Calculated properties

FeRh₂In [P4/mmm, tetragonal]; DFT-r2SCAN (remark: other calculations of this phase find no net moment); total spin moment: 4.71 μB per formula unit
V2NiCu [Ama2]; DFT-r2SCAN; magnetic moment: 1.33 μB/formula unit